According to r²SCAN+rVV10, cubic yttrium tin boride Y3SnB (Pm-3m) has a ΔEf of -0.61 eV atom⁻¹.
According to PBEsol, LaIrSi3 (I4mm) has a ΔEf of -0.91 eV atom⁻¹.
At the HSE06 level, monoclinic strontium lutetium silver oxide Sr6Lu17AgO32 (Pm) shows a ΔEf of -3.36 eV atom⁻¹.
According to r²SCAN+U, triclinic zinc manganese iron oxide ZnMn4Fe2O7 (P-1) has a ΔEf of -1.76 eV atom⁻¹.
At the r2SCAN level, orthorhombic thorium uranium oxide Th3UO8 (Cmmm) shows a ΔEf of -4.05 eV atom⁻¹.
At the LDA level, trigonal GeSSe (P3m1) shows a ΔEf of -0.24 eV atom⁻¹.
At the r²SCAN+rVV10 level, KTh2Se6 (I4/mmm) shows a ΔEf of -1.53 eV atom⁻¹.
According to PBE, monoclinic Ca4Be5B2N8 (Cm) (no spin) has a ΔEf of -1.05 eV atom⁻¹.
At the PET-OMat-S (machine-learned potential) level, trigonal indium gold copper antimonide InAuCuSb (P3m1) shows a ΔEf of -0.10 eV atom⁻¹.
At the r2SCAN level, ilmenite-type CuVO3 (R-3) shows a ΔEf of -1.92 eV atom⁻¹.
Experimentally, PbSO4 (BaSO4 type, Pnma) has a formation enthalpy of -219.9 kcal/mol (298 K). At the r²SCANh level, PbSO4 (I-42m) shows a ΔEf of -1.58 eV atom⁻¹.
According to r2SCAN, hexagonal indium gold antimonide InAu2Sb (P-6m2) has a ΔEf of -0.17 eV atom⁻¹.
At the r2SCAN level, hexagonal Li-Pt-Cu compound LiPt2Cu (P63/mmc) shows a ΔEf of -0.39 eV atom⁻¹.
According to PBEsol, SrAl6 (P42/mnm) has a ΔEf of -0.10 eV atom⁻¹.
At the LDA level, an ultrathin sheet of monoclinic CdGeI4 (Pm) (1 layer) shows a ΔEf of -0.85 eV atom⁻¹.
According to PBE, AuScO2 (P63/mmc) has a ΔEf of -2.21 eV atom⁻¹.
According to PBE, trigonal Zr3B4Cl2 (P-3m1) has a ΔEf of -1.25 eV atom⁻¹.
According to r2SCAN, rhombohedral Ga(H2PO2)3 (R-3) has a ΔEf of -1.25 eV atom⁻¹.
At the r²SCAN+rVV10 level, cubic scandium mercury nitride Sc3HgN (Pm-3m) shows a ΔEf of -1.28 eV atom⁻¹.
At the HSE06+D3 level, orthorhombic barium cadmium sulfide BaCdS2 (Pnma) shows a ΔEf of -1.62 eV atom⁻¹.
Experimentally, Se (amorphous) has a formation enthalpy of 5 kJ/mol (relative to trigonal Se). According to PBE, rhombohedral elemental selenium (R-3m) has a ΔEf of 0.17 eV atom⁻¹.
According to PBE, CsPt2 (P6/mmm) has a ΔEf of 0.12 eV atom⁻¹.
According to r2SCAN, tetragonal thallium copper cadmium sulfide TlCuCdS2 (I-4m2) has a ΔEf of -0.42 eV atom⁻¹.
According to HSE06, cubic caesium hexafluoroarsenate (F-43m) has a ΔEf of -2.56 eV atom⁻¹.
At the r²SCAN+rVV10 level, hexagonal rubidium magnesium trichloride (P63/mmc) shows a ΔEf of -2.31 eV atom⁻¹.
According to PBE, cubic cesium molybdenum indium fluoride CsMoIn2F6 (Fm-3m) has a ΔEf of -2.03 eV atom⁻¹.
At the r²SCAN+rVV10 level, SrZnSb2 (P4/nmm) shows a ΔEf of -0.68 eV atom⁻¹.
At the r²SCAN+rVV10 level, tetragonal Cu-Ga compound CuGa4 (P4/mmm) shows a ΔEf of 0.01 eV atom⁻¹.
According to r²SCAN+U, Gd2YAl3WO12 (P1) has a ΔEf of -3.32 eV atom⁻¹.
At the r2SCAN level, hexagonal NaRh6GeAs3 (P-6m2) shows a ΔEf of -0.60 eV atom⁻¹.
At the HSE06+D3 level, cubic yttrium palladium antimonide YPdSb (F-43m) shows a ΔEf of -1.38 eV atom⁻¹.
At the SCAN level, rhombohedral GeSi3 (R3m) shows a ΔEf of 0.02 eV atom⁻¹.